rhombohedral YLa₃O₆ in R3̄ by HSE06 => energy of formation -3.56 eV per atom
pyrochlore iridate Y₂Ir₂O₇ by r2SCAN (remark: may be too low, without LO-TO splitting) => highest phonon frequency 682 cm-1
orthorhombic Ag₂GeSiTe₄ in Fmm2, [001] axis strained uniaxially by +2% by HSE06 => longest distance from Te to its first shell of neighbours 2.932 Å
Mg7Ga2Al2 in C2/m by r2SCAN => permittivity at 633 nm (ε1) -33, permittivity at 633 nm (ε2) 23
α-quartz SiO2 in P3221, Al on Si's site next to interstitial Li by HSE06 (remark: some electrons of Al_Si–Li_i(-2) may be the host's own) => transition level above valence band (0/-2) 7.68 eV, transition level below conduction band (0/-2) 0.10 eV
orthorhombic NaEuTi₂O₆ in Pmn2₁ by r²SCAN shifted to the HSE06 gap => refractive index at long wavelengths 2.22, electronic permittivity 4.93, refractive index at 589 nm 2.33, birefringence at long wavelengths 0.014, birefringence at 589 nm 0.011, Abbe number 10
orthorhombic BaNiP in Cmce, (310) face, nonmagnetic calculation by r2SCAN => surface energy 0.80 J/m²
trigonal AcGaAlH in P3m1 by r2SCAN => energy of formation -0.64 eV per atom
orthorhombic silver sulphide in P2₁2₁2₁ by r2SCAN => density 7.50 g/cm³, energy above competing phases 21 meV/atom, cohesive energy 3.00 eV/atom, states at Fermi level 0.02 per eV per atom [measured: Ag2S (P21/c): density 7317 kg/m³ (298 K), cohesive energy 3.03 eV per atom (heats of formation)]
tetragonal La₄Au in I4/mmm by r2SCAN => energy of formation -0.37 eV per atom
amorphous SiO₂-CaO-Al₂O₃ (33 mol% CaO and 9.9 mol% Al₂O₃, balance SiO₂) by r2SCAN (remark: a learned potential made the glass) => static dielectric constant 6.966
hexagonal zinc telluride in P6₃mc by r²SCAN+rVV10 => specific heat at 300 K 0.251 J/(g K)